Simulation summary

Calculations on RbScGaF7 (space group Amm2, No. 38) with DFT (r2SCAN) yield a volume of the unit cell (20 atoms) of 269.4 Å³.

With DFT (LDA), we obtain for CuAu-type InGaAs2 a volume of the conventional unit cell of 100.4 Å³ and a number of atoms in the cell of 4.

With DFT (LDA), we obtain for InWO3 (space group Pm-3m, No. 221) a unit cell volume of 61.12 Å³ and a number of atoms in the cell of 5.

With r2SCAN-L, we obtain for AlB2-type MgB2 a unit cell volume (Z = 1) of 28.28 Å³.

Calculations on Co2AlGa (space group P4/mmm, No. 123) with DFT (r2SCAN) yield a unit cell volume of 45.48 Å³ and a number of formula units Z of 1.

With r2SCANh, we obtain for Be2B2O5 (space group P21, No. 4) a unit-cell volume of 126.7 Å³ and a number of formula units Z of 2.

Calculations on RhIrIn2 (space group Fm-3m, No. 225) with DFT (r2SCAN) yield a volume of the unit cell (Z = 4) of 265.8 Å³.

With DFT (r2SCAN), we obtain for Sr3ScPt4 (space group P4/mmm, No. 123) a unit cell volume (8 atoms) of 181.2 Å³.